compound; symmetry; case; method; remark; result
Fe2OF3; Amm2; -; r2SCAN+U and HSE06; signs depend on the cell's orientation; "piezoelectric coefficient d15 -23.0 pC/N; piezoelectric coefficient d24 -0.9 pC/N; piezoelectric coefficient d31 -4.2 pC/N; piezoelectric coefficient d32 2.2 pC/N; piezoelectric coefficient d33 1.9 pC/N"
thallium indium plutonium oxide Tl2InPu3O12; C2; -; r²SCAN; -; "shortest Pu–O bond length 1.88 Å; shortest In–O bond length 2.11 Å; shortest Tl–O bond length 2.70 Å"
Li3Mg4Cu intermetallic; P4/mmm; -; r²SCAN; -; "volume-normalized absorption cross section of a small nanosphere in water (400–700 nm) 16 μm²/μm³; volume-normalized absorption cross section of a small nanosphere in water (700–1350 nm) 5.0 μm²/μm³"
MnPtCoGe; F-43m; -; r²SCAN; -; "DOS within ~0.2 eV of E_F 0.203 states/eV per atom; average Fermi velocity 7.731 10⁵ m/s; spin polarisation near the Fermi level 96.65 %; largest single-site spin moment (m_max) 3.929 μ_B"
Ag2CdSnTe3Se; Cm; temperature: 300; PBEsol; -; "four-phonon scattering fraction for heat-carrying phonons at 300 K (BTE, PBEsol) 28.7 %; mean free path at which the normalised cumulative κ_ph reaches 0.5 at 300 K in PBEsol BTE calculations 72.2 nm"
Ag2Zn2TeO6; C2/m; -; r²SCAN; -; "E above hull 30 meV per atom; cohesive energy 3.60 eV per atom; D_calc 6.18 g/cm^3; E_form (SOC) -1.044 eV per atom"
URuGa intermetallic; P-62m; ε = +2.25% along [0001], all other strain components zero; PBEsol; -; "DOS within ~0.2 eV of E_F 1.818 states/eV per atom; spin polarisation near the Fermi level 53.18 %; largest single-site spin moment (m_max) 1.372 μ_B; strain energy 6.648 meV per atom; uniaxial stress (+ tensile, − compressive) 5.318 GPa"
ReIr intermetallic; P-6m2; -; r²SCAN; -; interband ε_2 averaged over 800–2500 nm 20
LiBaB3S6; Cc; -; r2SCAN + SOC; -; "spin splitting ΔE_VB 12 meV; spin splitting of the conduction band 2 meV"
niobium molybdenum germanide Nb6Mo5Ge; C2/m; neutral Ge on the Mo site (GeMo) (site 2 of 3), 24 atoms per supercell; HSE06; -; DOS within ~0.4 eV of E_F 0.433 states/eV per atom
ScGeBO5; P-1; -; r²SCAN; -; "D_calc 4.74 g/cm^3; E_hull (compound itself excluded from the hull) 50 meV per atom; cohesive energy 6.22 eV per atom"
rubidium lithium protactinium bromide RbLiPaBr6; P-31c; -; r2SCAN+rVV10; -; "EFG V_zz (Rb) -1.41 ×10²¹ V/m²; asymmetry parameter of the electric field gradient at Rb 0.00; modulus of the rubidium nuclear quadrupole coupling e²Qq/h 4.55 MHz; position of the highest-frequency peak in the rubidium NQR spectrum 2.27 MHz; EFG V_zz (Li) -0.009 ×10²¹ V/m²; asymmetry parameter of the electric field gradient at Li 0.00"